First-principles data

| Compound | Space group | System | Theory | Remark | Theoretical electronic band gap [eV] | experiment |
|---|---|---|---|---|---|---|
| AcRhH6 | R-3m | - | PBEsol+SOC | - | 2.08 | - |
| Al2SiSe | I-42d | - | r2SCAN+D3(BJ) | - | 1.43 | - |
| rhombohedral Cl₆KNa₂Pr | R3 | - | HSE06 | 4f levels left out | 6.50 | - |
| tetragonal OSbTe | I4/mmm | - | LDA | - | 0.00 | - |
| tetragonal tin disulfide | P4₂/mnm | - | HSE06 | - | 0.00 | SnS2 (phase not stated): band gap 2.18 eV (bulk) |
| monoclinic AcBeN₃Np | P2₁/m | - | HSE06 | - | 0.85 | - |
| tetragonal CrN₂Ti | P4/mmm | - | BEEF-vdW | - | 0.00 | - |
| cubic Eu₃Ga₄Ni₄ | I-43m | - | r2SCAN | - | 0.00 | - |
| monoclinic Cl₄CoCuRb | P2₁/m | - | HSE06 | - | 3.30 | - |
| Ag2SnSbSe4 | P2/m | - | AM05 | - | 0.00 | - |
| rhombohedral Cs₂O₁₂Pa₃Pt | R-3m | - | HSE06 | - | 0.75 | - |
| triclinic Rb₂Zn(H₂P₂O₇)₂·2H₂O | P-1 | - | HSE06 | - | 7.08 | - |
| Na2CuScF7 | Pnma | - | HSE06 | - | 4.71 | - |
| tetragonal Br₄Rb₂Se | I4/mmm | - | PBEsol+D3(BJ) | - | 1.67 | - |
| monoclinic C₃Mo₂Sc₄Si₃ | C2/c | - | HSE06 | - | 0.00 | - |
| tetragonal Ag₃Cu₇ (110) surface | P4/mmm | 8.0 Å slab | HSE06 | - | 0.00 | - |
| monoclinic GeO₄Si | Pc | - | PBE0@PBE | - | 7.13 | - |
| orthorhombic BiO₇Ru₂Y | Imma | - | HSE06 | - | 1.42 | - |
| orthorhombic Te₃YZr₂ | Imm2 | - | r2SCAN+rVV10 | - | 0.00 | - |
| orthorhombic BiLaO₃ (100) surface | Pnma | 12.9 Å slab | LDA | - | 2.40 | - |
| gaspéite (nickel carbonate) | - | - | HSE06 | - | 5.38 | - |
| trigonal Br₆CaCsSb | P312 | - | DSH | - | 5.24 | - |
| tetragonal Ag₄ScTi | P4/mmm | - | r2SCAN | - | 0.00 | - |
| orthorhombic AlN₂Y (010) surface | Pna2₁ | 10.5 Å slab | HISS+SOC | - | 3.49 | - |
| orthorhombic FeMn₃ | Pmmm | - | r2SCAN | - | 0.00 | - |
| rhombohedral OPScZn | R-3m | - | HSE06 | - | 1.43 | - |
| wolframite-type indium vanadate | - | - | HSE06 | - | 3.05 | - |
| cubic nitrogen trifluoride | Fd-3 | - | HSE06 | - | 9.44 | - |
| tetragonal Ga₃MgY₄ | P4/mmm | - | LDA | - | 0.00 | - |
| half-Heusler GeHfPt | - | biaxial ε∥ = +2.4%, (111) plane | HSE06 | - | 1.20 | - |
| orthorhombic AsGa₂InN₂ | Imm2 | biaxial ε∥ = -1.5%, (001) plane | HSE06 | - | 0.00 | - |
| monoclinic Pd₂SnSr₂ | C2/c | - | r2SCAN | - | 0.00 | - |